{"formula": "CsCl-type MgTl", "xc": "r2SCAN meta-GGA", "permittivity at 633 nm (ε1)": -16, "permittivity at 633 nm (ε2)": 2.5}
{"formula": "SnB₂TiS₆", "sg": "R3̄, #148", "case": "(0001) in-plane biaxial strain of -0.5%", "xc": "TM", "energy relative to the unstrained cell [meV/atom]": 0.622, "mean in-plane stress, positive in tension [GPa]": -0.506}
{"formula": "Pd₃Zn₇", "sg": "C2/m, #12", "xc": "r2SCAN meta-GGA", "bulk modulus [GPa]": 133}
{"formula": "Cs2AgRhF6", "sg": "Fm-3m", "case": "on the lattice of Cs2KRhF6", "xc": "DFT (PBEsol)", "remark": "without LO-TO splitting", "top optical phonon [cm⁻¹]": 458}
{"formula": "InGe₆Te₈", "sg": "R3̄, #148", "xc": "r²SCAN+rVV10", "states at the Fermi level per eV per atom of its element (In 5s)": 0.014, "states at the Fermi level per eV per atom of its element (In 5p)": 0.029, "states at the Fermi level per eV per atom of its element (Ge 4s)": 0.19, "states at the Fermi level per eV per atom of its element (Ge 4p)": 0.24, "states at the Fermi level per eV per atom of its element (Te 5s)": 0.015, "states at the Fermi level per eV per atom of its element (Te 5p)": 0.57}
{"formula": "FrZnVP₆O₁₈", "sg": "P1, #1", "xc": "HSE06 hybrid DFT", "theoretical band gap [eV]": 3.47}
{"formula": "InAlO3", "sg": "Pnma", "xc": "HSE06 hybrid DFT", "theoretical band gap [eV]": 4.13}
{"formula": "Co₃FeS₈", "sg": "R3̄, #148", "xc": "r2SCAN meta-GGA", "remark": "metallic, and in good metals electrons carry most of the heat", "bulk over shear modulus": 1.54, "longitudinal sound speed [km/s]": 6.87, "transverse sound speed [km/s]": 4.05, "mean sound speed [km/s]": 4.49, "Debye temperature [K]": 556, "minimum lattice thermal conductivity [W/(m K)]": 1.4}